Within PET-OMAD-S+D3(BJ) (machine-learned potential), triclinic Sb4SeS2Te3 in P1, No. 1 is found to have a cell volume V of 527.6 Å³ and a number of formula units Z of 2.
Within HSE06+D3(BJ), TaPt2Se2S3Te in Cm is found to have a conventional cell volume (18 atoms) of 354.5 Å³.
Within PBEsol, tetragonal Ti5Co4Ag in P4/mmm, No. 123 is found to have a unit cell volume of 134.8 Å³ and a number of formula units Z of 1.
V4CrW in P2/m was studied in r2SCAN, where its cell volume V equals 80.01 Å³, its number of formula units Z equals 1 and its volume per atom equals 13.33 Å³.
Within PBE+D3, berndtite (stannic sulfide) in P-3m1, No. 164 is found to have a cell volume V of 70.14 Å³, a number of atoms in the cell of 3 and a volume per atom of 23.38 Å³.
trigonal NiPtSe2Br2 in P-3m1, No. 164 was studied in r²SCAN+rVV10, where its cell volume V (Z = 1) equals 137.9 Å³.
Within r2SCAN, hexagonal InAlO3 in P6_3/mmc, No. 194 is found to have a unit cell volume (Z = 2) of 108.7 Å³.
cubic Ti6AuZn in Pm-3, No. 200 was studied in r2SCAN, where its unit cell volume equals 130.3 Å³ and its number of atoms in the cell equals 8.